Task: estimate the DFT-r2SCAN result for ScNi4Cd (space group F-43m).
Answer: K0 161 GPa

Q: What does rMS-RPBEl give for monoclinic ordered Ag4Al1.5Ga1.5 (space group Pm, monoclinic) (Pm order with 58% unlike pairs)?
A: The density of states within about 0.4 eV of the Fermi energy is 0.285 states/eV per atom.

Q: What does DFT-r2SCAN give for monoclinic ZnPdSr3 (space group P21/m, monoclinic)?
A: The calculated energy band gap is 0.00 eV.

Q: What does DFT-r2SCAN give for tetragonal AlGa14Ag (space group P4/mmm, tetragonal)?
A: The K0 is 63 GPa.

Task: estimate the r2SCAN+rVV10 result for monoclinic Ca2SrBa3Te6 (space group C2/m, monoclinic) (at 600 K).
Answer: κ_lat 2.1 W/(m·K), lattice thermal conductivity without isotope scattering 2.1 W/(m·K), lattice thermal conductivity κL for 100 nm grains 1.6 W/(m·K), lattice thermal diffusivity 1.9 mm²/s, ρc_v 1.08 MJ/(m³ K) and Cv-weighted anharmonic phonon linewidth as % of frequency 3.6

Task: estimate the DFT-HSE06 result for an In_{Cd} center in monoclinic Cd3Te2Se (space group Cc, monoclinic) (site 4a at 0.0 0.24 0.52).
Answer: (0/1+) charge transition level above the VBM 1.46 eV and (0/1+) charge transition level below the CBM 0.01 eV

Task: estimate the DFT-r2SCAN result for monoclinic MgY2La8 (space group C2/m, monoclinic).
Answer: EFG tensor eigenvalue Vzz for Y -4.79 ×10²¹ V/m², quadrupole asymmetry parameter for yttrium 0.43, EFG tensor eigenvalue Vzz for Mg -0.51 ×10²¹ V/m², quadrupole asymmetry parameter for magnesium 0.31, modulus of the magnesium nuclear quadrupole coupling e²Qq/h 2.46 MHz and highest nuclear quadrupole resonance frequency of magnesium 0.725 MHz

Q: What does DFT-r2SCAN give for Au2In2Sn (space group Cmcm)?
A: The formation energy from the elements is -0.21 eV per atom.